Calculated properties

rhombohedral ZnGaSbTe (space group R3m) by r2SCAN+rVV10 → conventional cell volume (hexagonal axes) 340.1 Å³, number of formula units Z 3
Na2TaNbO6 (space group P4mm) by MACE-MPA-0 (machine-learned potential) → conventional cell volume 129.0 Å³, number of formula units Z 1
triclinic NbSn<sub>2</sub>Bi (space group P-1) by r2SCAN+rVV10 → conventional cell volume 598.8 Å³, number of atoms in the cell 24
cubic mercuric telluride (space group F-43m) by vdW-DF-cx → conventional cell volume 279.4 Å³, number of formula units Z 4